## SiGe11 (P3m1, no. 156)
PET-OMAD-S (machine-learned potential) results
cell volume: 269.9 Å³
number of atoms in the cell: 12